DFT (r2SCAN) predicts that the (011) surface of La5N4F [Immm] (ending in half a plane of F over La) has an azimuthally averaged tensile surface stress of 1.4 N/m. DFT (r2SCAN) gives the (01-12) surface of rhombohedral La2MnIr3 [R-3m] (a half-occupied layer of MnIr termination above La) an azimuthally averaged tensile surface stress of 2.5 N/m. DFT (r2SCAN) gives the (100) surface of Y2CuO4 [Cmce] (ending in half a plane of CuO2 over Y) an azimuthally averaged tensile surface stress of 0.1 N/m. DFT (r2SCAN) predicts that the (110) surface of tetragonal Y2IrAgC [P4/mmm] (a half-occupied layer of Y termination above IrAgC) has an azimuthally averaged tensile surface stress of 0.2 N/m. DFT (r2SCAN) predicts that the (211) surface of tetragonal CeMg [P4/mmm] (CeMg termination above CeMg) has an azimuthally averaged tensile surface stress of 0.3 N/m. DFT (r2SCAN) predicts that the (102) surface of tetragonal Sc2CoIn [P4/mmm] (Sc termination above CoIn) has an azimuthally averaged tensile surface stress of 2.2 N/m. DFT (r2SCAN) gives the (001) surface of ZrCuGe2 [P4/nmm] (ending in half a plane of Ge over Zr) an azimuthally averaged tensile surface stress of 0.1 N/m. DFT (r2SCAN) predicts that the (0001) surface of trigonal SrZn2P2 [P-3m1] (Zn termination above P) has an azimuthally averaged tensile surface stress of 0.9 N/m. DFT (r2SCAN) gives the (001) surface of EuCu [Pnma] (ending in Eu over Cu) an azimuthally averaged tensile surface stress of 0.2 N/m. DFT (r2SCAN) gives the (10-12) surface of hexagonal LaPdP [P63/mmc] (PdP termination above 2 La) an azimuthally averaged tensile surface stress of 0.7 N/m. r²SCAN+U predicts that the (112) surface of triclinic perovskite bismuth nickelate (O termination above O and 2 O) has an azimuthally averaged tensile surface stress of 1.1 N/m. r²SCAN+rVV10 gives the (010) surface of monoclinic Tl4S3 [P21/c] (a half-occupied layer of Tl termination above S) an azimuthally averaged tensile surface stress of 0.3 N/m.